DFT results

formula & space group & case & functional & remark & result \\
\hline
Eu$_3$NbO$_6$ & No. 14 & - & r2SCAN & - & net moment 2.00 μB per atom \\
pyrite-type GeN2 & Pa-3 & - & PBEsol & without LO-TO splitting & top optical phonon 993 cm⁻¹ \\
YC & P63/mmc & - & HISS+SOC & - & volume 16.6 Å³ per atom \\
Ag$_2$HgSI$_2$ & No. 36 & - & r2SCAN+rVV10 & - & elastic constant (C11) 41.6 GPa; elastic constant (C12) 29.4 GPa; elastic constant (C13) 25.5 GPa; elastic constant (C22) 36.5 GPa; elastic constant (C23) 19.8 GPa; elastic constant (C33) 45.2 GPa \\
YNi$_4$Cu$_8$ & No. 139 & - & r2SCAN & - & elastic constant (C11) 282 GPa; elastic constant (C12) 74.7 GPa; elastic constant (C13) 112 GPa; elastic constant (C33) 244 GPa; elastic constant (C44) 53.5 GPa; elastic constant (C66) 36.6 GPa \\
Au$_4$SrAs$_2$ & No. 166 & - & PBEsol & - & energy of formation -0.31 eV per atom \\
PdTeO$_3$ & No. 11 & -1% biaxial strain in the (001) plane & r2SCAN+rVV10 & - & lattice constant a 3.847 Å; lattice constant b 6.182 Å; lattice constant c 6.460 Å; density 6.266 g/cm³; mean distance to the nearest neighbour 1.930 Å; shortest distance from Te to its first shell of neighbours 1.891 Å \\
Mg14CoMnO16 & P4/mmm & at 600 K & r2SCAN+U & - & lattice thermal conductivity 13 W/(m K); isotopically pure lattice thermal conductivity 13 W/(m K); lattice thermal conductivity in 100 nm grains 7.7 W/(m K); lattice thermal diffusivity 3.1 mm²/s; isochoric heat capacity 4.07 MJ/(m³ K); heat capacity weighted anharmonic linewidth percent of frequency 2.4 \\
LaY$_2$B$_6$ & No. 166 & - & r2SCAN & - & energy of formation -0.47 eV per atom \\
Sr$_2$Pt$_2$Cu & No. 71 & - & r2SCAN & - & electron phonon coupling lambda 0.20; three lowest branches share of lambda 42 %; superconducting temperature 0.00 K; superconducting temperature anisotropic 0.00 K; Sommerfeld coefficient with phonon enhancement 4.4 mJ/(K² mol of formula units); states of both spins at Fermi level 0.31 per eV per atom \\
K$_4$MgCl$_6$ & No. 167 & - & r2SCAN+rVV10 & - & volume 27.1 Å³ per atom \\
FrTl(SeO4)2 & R-3 & - & HSE06 & - & theoretical least direct gap 3.97 eV; theoretical band gap with spin-orbit coupling 3.77 eV; theoretical least direct gap with spin-orbit coupling 3.90 eV \\
Ni$_{13}$Pd$_2$ & No. 2 & - & r2SCAN & - & elastic constant (C44) 71.2 GPa; elastic constant (C55) 77.4 GPa; elastic constant (C66) 59.6 GPa; elastic constant (C14) 7.1 GPa; elastic constant (C15) 4.3 GPa; elastic constant (C16) 2.6 GPa \\
BiSc6Se2S3 & C2/m & - & r2SCAN & - & states at the Fermi level 0.42 per eV per atom \\
La$_3$Pt$_4$Cu$_2$ & No. 12 & - & r2SCAN & - & plasma frequency 3.09 eV; rms Fermi velocity 4.38 ×10⁵ m/s; resistivity times mean free path 23.7 ×10⁻¹⁶ Ω m²; lowest plasma frequency 2.29 eV; highest plasma frequency 3.50 eV; resistivity times mean free path along best axis 19.3 ×10⁻¹⁶ Ω m² \\
RbTl$_2$TiBr$_6$ & No. 2 & - & r2SCAN+U+rVV10 & - & mean Bader basin volume (Rb) 28.7 Å³; mean Bader basin volume (Tl) 35.8 Å³; mean Bader basin volume (Ti) 10.3 Å³; mean Bader basin volume (Br) 38.5 Å³ \\